First-principles data

MnGeCl4 in C2/m, 2D form, layer count 2 by LDA => surface ionization energy 6.45 eV
CsK2BiCl6 in C2/c by r2SCAN+rVV10 => mean electron effective mass 1.80 electron masses
Ba4Cd2BiAsSb2 in Pm by PBEsol => lowest optical phonon at the zone centre (negative if imaginary) 42.90 cm⁻¹
SrCa2Rh in Cmcm by r²SCAN => quadrupole coupling size (Ca) 1.72 MHz, highest NQR line (Ca) 0.367 MHz, field gradient Vzz (Rh) 2.52 ×10²¹ V/m², field gradient's asymmetry (Rh) 0.55
cristobalite silicon dioxide in P4_12_12, 300 K by r²SCAN => isochoric heat capacity 1.71 MJ/(m³ K)
SrMg2As2(10-11)/BaS3(101) interface, lattice match 2 by r2SCAN+rVV10 => work of separation 0.643 J/m², shortest distance across 2.29 Å, interface dipole 0.0302 eV
La6Co3Zn in P21/m by r²SCAN => net magnetic moment 0.09 μB per atom
Hf3NiRu2GaAl2 in Amm2 by r²SCAN => electrons per atom (filled shells, Hf 5d) 3.0, band centre from the Fermi level (filled shells, Hf 5d) -2.53 eV, electrons per atom (filled shells, Ni 3d) 8.9, band centre from the Fermi level (filled shells, Ni 3d) -2.22 eV, electrons per atom (filled shells, Ru 4d) 7.4, band centre from the Fermi level (filled shells, Ru 4d) -2.51 eV
Te66Ge34 glass by r2SCAN+rVV10 (remark: a learned potential made the glass) => density 5.462 g/cm³, Young's modulus 22.699 GPa, mean coordination 2.727, mean bond length 2.689 Å, formation energy 0.063 eV/atom
K2Sc2ZrS6 in C2/m by r2SCAN+rVV10 => elastic constant (C44) 22.3 GPa, elastic constant (C55) 21.3 GPa, elastic constant (C66) 39.4 GPa, elastic constant (C15) -8.1 GPa, elastic constant (C25) 8.7 GPa, elastic constant (C35) -0.1 GPa
MgAg6Zn5 in Immm by r²SCAN => resistivity times mean free path along worst axis 10.6 ×10⁻¹⁶ Ω m²
Ca5Ga2Al3Sn in P-6m2 by r²SCAN => volume 24.5 Å³ per atom